First-principles data

- Li2TeO3 [C2/c]: r2SCAN+rVV10 cell volume 630.7 Å³, number of formula units Z 8
- Co4Fe2PtNi3 [P4mm]: MACE-MPA-0 (machine-learned potential) (remark: doubtful: it relaxed to a cell whose proportions differ from the given one's by over 8%) cell volume 118.1 Å³, number of atoms in the cell 10
- SrW4Ge [Pmma]: DFT (r2SCAN) cell volume 1508 Å³, number of atoms in the cell 72
- MoWTe4 [P-6m2]: rVV10 cell volume (6 atoms) 159.6 Å³